DFT results

TlGaCl5F in P1 by BLYP -> enthalpy of mixing ΔH_mix from the R-3 end members TlGaF6 and TlGaCl6 18.17 meV atom⁻¹